At the GGA-PBEsol level, Mg2NiAu3 (space group #166) shows a lowest optical-branch frequency at the BZ center (negative for an imaginary mode) of -29.37 1/cm.
According to HSE06, Rb3Cu2MnBr8 (space group #164) has a largest unsigned sphere-projected magnetic moment among manganese sites of 4.44 Bohr magnetons and a largest unsigned sphere-projected magnetic moment among copper sites of 0.20 Bohr magnetons.
At the GGA-PBEsol level, monoclinic AlNbO4 (ε_[010] = +1.5%, uniaxial) shows a cell volume per atom of 11.8 Å³ per atom.
According to GGA-PBE, ferroelectric LiNbO3 (space group #161) has an elastic stiffness constant C33 of 213 GPa, an elastic stiffness constant C44 of 45.4 GPa and an elastic stiffness constant C66 of 62.2 GPa. Experiment gives it a C33 of 245 GPa (trigonal, single crystal, 298 K), a C44 of 60 GPa (single crystal) and a C66 of 75 GPa (single crystal, from (c11-c12)/2).
At the HSE06 level, a (110)-oriented surface of LaGaOSe2 (space group #29) (LaSe termination above Ga, from the bulk band edges) shows a CBM depth below vacuum of 3.01 eV.
At the PBEsol+D3 level, Ga4AsBi3 (space group #215) (remark: doubtful: it includes the strain energy of another functional's geometry) shows an enthalpy of formation of -0.01 eV/atom.
At the r2SCAN+rVV10 level, Li6CdI8 (space group Fm-3m) shows a cell volume per atom of 28.5 Å³ per atom.
At the r²SCAN level, the (01-12) surface of Rb3YV2O8 (space group P-3m1) shows a surface energy γ of 0.49 J/m2.
At the r²SCAN level, TlPuO (space group #129) shows an unscreened plasma frequency of 3.05 eV, a Fermi velocity vF (rms) of 2.91 ×10⁵ m/s, a figure of merit ρ0λ of 21.5 ×10⁻¹⁶ Ω m², a smallest intraband plasma frequency of 1.59 eV, a plasma frequency along the direction where it is highest of 3.57 eV and a resistivity–mean free path product along the best axis of 16.1 ×10⁻¹⁶ Ω m².
According to r²SCAN, CaGe(PO4)2 (space group C2/c) has a P–O nearest-neighbor distance of 1.50 Å, a Ge–O nearest-neighbor distance of 1.82 Å and a Ca–O nearest-neighbor distance of 2.45 Å.
According to r²SCAN, Cu3TeS3Cl (space group #160) has a bulk elastic modulus of 60 GPa.
According to r2SCAN+rVV10, a film of cubic ScS(100) on orthorhombic V3B4(001) has a work per unit area to separate the interface into two free surfaces of 2.44 J/m2, a shortest interatomic distance across the interface of 2.34 Å and a Φ(ScS) − Φ(V3B4) of -1.41 eV.
According to HSE06 + spin-orbit coupling, conduction electrons in Li5NbO5 (space group #12) has a maximum S²σ/τ at 300 K of 17 ×10¹⁰ W/(m K² s), a maximum S²σ/τ at 600 K of 43 ×10¹⁰ W/(m K² s) and a maximum S²σ/τ at 900 K of 65 ×10¹⁰ W/(m K² s).
According to r2SCAN+U, Fr2UBr6 (space group #225) has an E_VBM − E_VBM(opposite spin) of 0.91 eV and a fully spin-polarised energy range at the bottom of the conduction band of 1.01 eV.
According to r2SCAN shifted to the HSE06 gap, K4CaNp3O12 (space group #229) has an energy at which direct absorption first reaches 10 per micrometre of 4.59 eV, a linear absorption coefficient (direct transitions, 589 nm) of 0.00 per μm and an ideal solar conversion efficiency of a 0.5 micron thick PV cell without phonon-assisted absorption of 0.0 %.
According to r²SCAN, NaCa2EuF8 (space group I4/mmm) has a ΔE to VB top of opposite spin of 1.33 eV.
According to r2SCAN shifted to the HSE06 gap + spin-orbit coupling, CsAtO3 (space group #160) has a static refractive index n(0) of 2.14, an electronic part of the relative permittivity (εel) of 4.58, a refractive index at 589 nm of 2.31, a birefringence Δn at long wavelengths of 0.235, an optical birefringence at 589 nm of 0.348 and an energy at which direct absorption first reaches 1 per micrometre of 2.34 eV.
At the r²SCAN level, EuSbO4 (space group #14) (600 K) shows a phonon frequency below which 50% of the heat is carried for a grain size of 100 nm of 70 1/cm and a phonon frequency below which 90% of the heat is carried for a grain size of 100 nm of 297 1/cm.
At the r2SCAN+rVV10 level, CrBrF6 (space group #4) shows a Néel transition temperature of 19 K, a magnetic transition temperature from mean-field theory (MFT) of 47 K, a Curie–Weiss θ of -52 K, a magnon band width of 8.2 meV, a maximum spin wave speed c_max of 2.9 km/s and a slowest spin-wave velocity vsw of 0.12 km/s.
At the r²SCAN level, Y4CoGa3 (space group Pmm2) shows an enthalpy of formation of -0.54 eV/atom.
At the r²SCAN level, MnAu4Ga (space group P-1) shows a N(EF) with SOC of 0.30 per eV per atom.
At the HSE06 level, Zn_Si in wurtz-kesterite Ag2ZnSiS4 shows a (0/+1) donor level above the valence band of 0.19 eV, a (0/+1) donor level below the conduction band of 2.76 eV, a (-1/0) acceptor level above the valence band of 0.91 eV, a (-1/0) acceptor level below the conduction band of 2.04 eV, a (-2/-1) double acceptor level above the valence band of 1.05 eV and a (-2/-1) double acceptor level below the conduction band of 1.90 eV.
At the r²SCAN level, Ta3InC2 (space group #194) shows an ε″ (interband, 0.5 eV) of 40, an ε″ (interband, 0.75 eV) of 37, an ε″ (interband, 1 eV) of 33, an ε″ (interband, 1.25 eV) of 28, an ε″ (interband, 1.5 eV) of 29 and an ε″ (interband, 2 eV) of 27.
According to MS0, AgHg2AlSe2S2 (space group #8) has an average electron effective mass of 0.11 m_0.